Crystal	Space group	Functional	Result
InSc2N	P63/mmc, no. 194	first-order quasi-harmonic phonons in HSE06 (with r2SCAN's k-mesh correction)	α_L (directional avg., 300 K, HSE06) 9.3 10⁻⁶/K; mean linear thermal expansion coefficient from 300 to 1000 K calculated with HSE06 10.4 10⁻⁶/K; HSE06 Grüneisen parameter γ at 300 K 1.42; (∂P/∂T)_V at 300 K (HSE06) 3.01 MPa/K; HSE06 bulk modulus (Reuss average) at 300 K 105.7 GPa; C_p(300 K) from HSE06 88.4 J/(mol K)
MgCu6Zn5	P-3m1	first-order quasi-harmonic phonons in HSE06 (with r2SCAN's k-mesh correction)	α_L (directional avg., 300 K, HSE06) 22.1 10⁻⁶/K; HSE06 Grüneisen parameter γ at 300 K 2.18; (∂P/∂T)_V at 300 K (HSE06) 6.46 MPa/K; HSE06 bulk modulus (Reuss average) at 300 K 90.8 GPa; C_p(300 K) from HSE06 300 J/(mol K); mean atomic volume at 300 K from the HSE06 hybrid functional with lattice vibrations included 13.67 Å³/atom
MgCaTe2	R-3m, no. 166	first-order quasi-harmonic phonons in HSE06 (with r2SCAN's k-mesh correction)	α_L (directional avg., 300 K, HSE06) 18.3 10⁻⁶/K; HSE06 Grüneisen parameter γ at 300 K 1.76; (∂P/∂T)_V at 300 K (HSE06) 2.40 MPa/K; HSE06 bulk modulus (Reuss average) at 300 K 41.9 GPa; C_p(300 K) from HSE06 99.2 J/(mol K); mean atomic volume at 300 K from the HSE06 hybrid functional with lattice vibrations included 29.67 Å³/atom
Zr2MgO5	Cmcm, no. 63	first-order quasi-harmonic phonons in HSE06 (with r2SCAN's k-mesh correction)	α_L (directional avg., 300 K, HSE06) 6.1 10⁻⁶/K; mean linear thermal expansion coefficient from 300 to 1000 K calculated with HSE06 7.5 10⁻⁶/K; HSE06 Grüneisen parameter γ at 300 K 1.19; (∂P/∂T)_V at 300 K (HSE06) 2.78 MPa/K; HSE06 bulk modulus (Reuss average) at 300 K 150.3 GPa; C_p(300 K) from HSE06 152.8 J/(mol K)